| compound | symmetry | case | theory | remark | result |
|---|---|---|---|---|---|
| ScTiB₄ | P6/mmm, hexagonal | spin-orbit: if heavy | DFT (r2SCAN) | - | phonon-limited resistivity at 300 K along the most conductive direction (r2SCAN, with any spin-orbit correction) 6.78 μΩ cm; resistivity anisotropy ρ_max/ρ_min (r2SCAN, with any spin-orbit correction) 1.17; phonon contribution to the resistivity at 77 K from Ziman's formula with the r2SCAN functional and any spin-orbit coupling (SOC) correction 0.16 μΩ cm; temperature coefficient of resistivity (TCR) due to electron-phonon scattering at 300 K 0.561 % per K; Drude relaxation time at 300 K (r2SCAN, with any spin-orbit correction) 24.2 fs; plasma frequency ωp (r²SCAN, with any spin-orbit correction) 5.33 eV |
| AgBr (100) grown on Pb₂ZrTiO₆ (110) [perovskite (100)] | - | - | r²SCAN+rVV10 with HSE06 band edges | - | valence band discontinuity ΔEv (positive if higher in AgBr) 0.907 eV |
| Cs2RbCdH5 | I4/mcm | - | DFT (r2SCAN) | has imaginary modes | upper limit of the phonon spectrum 1422 cm⁻¹ |
| C₄H₈N₄O₂ | P1̄, triclinic | - | r²SCAN+rVV10 | - | per-atom electron population of the occupied C(2p) states 2.3; occupied C 2p band center relative to the valence band maximum -6.03 eV; per-atom electron population of the occupied H(1s) states 0.5; occupied H 1s band center relative to the valence band maximum -7.58 eV; per-atom electron population of the occupied O(2p) states 4.9; occupied O 2p band center relative to the valence band maximum -4.10 eV |
| Li₅NBr₂ | Immm, orthorhombic | - | DFT (r2SCAN) | - | single-axis rms displacement u_rms (Li, 0 K) 0.097 Å; single-axis rms displacement u_rms (N, 0 K) 0.063 Å; single-axis rms displacement u_rms (Br, 0 K) 0.052 Å |
| Al₄Zr₃O₁₂ | P4/nbm, tetragonal | temperature: 300 | Boltzmann equation in the hybrid HSE06 | - | direction-averaged lattice thermal conductivity κ_lat at 300 K from the HSE06 phonon BTE 7.13 W/mK; lattice contribution to the thermal conductivity at 300 K, minimized over direction (Boltzmann equation, HSE06 hybrid functional) 7.04 W/mK; κL anisotropy (max/min) at 300 K from the HSE06 phonon BTE 1.02; mean relative phonon linewidth at 300 K (BTE, HSE06) 1.82 %; κC/(κP + κC) at 300 K (phonon BTE, HSE06) 12.57 % |
| NiRh3Zn6 | P21/m | - | DFT (r2SCAN) | - | PDOS(EF) of nickel 3d orbitals per eV per atom of Ni 0.42; PDOS(EF) of rhodium 4d orbitals per eV per atom of Rh 0.40; PDOS(EF) of zinc 3d orbitals per eV per atom of Zn 0.010 |
| MnFe₃Ir₁₂ | P4/mmm, tetragonal | - | DFT (r2SCAN) | - | largest local spin moment inside an integration sphere 3.38 μB |
| Sr₂PtN₂ | I4/mmm, tetragonal | - | DFT (r2SCAN) | - | ΔHf -0.8 eV/atom |
| MgPb₃SnS₅ | R3m, rhombohedral | - | BLYP | - | theoretical smallest valence-to-conduction band gap at the same k-point 0.580 eV |
| LuVF₆ | C2/m, monoclinic | - | hybrid DFT (HSE06) | - | theoretical Eg 3.5 eV |
| YPdAl11 | C2/m | - | DFT (r2SCAN) | - | bare Drude plasma energy 6.01 eV; unscreened plasma energy (minimum over polarisation directions) 4.87 eV; energy of the lowest-lying plasmon 15.54 eV; −ε1/ε2 at 633 nm 0.92; solar-weighted absorptance of an optically thick sample 20 %; daylight transmittance of a 10 nm film 12 % |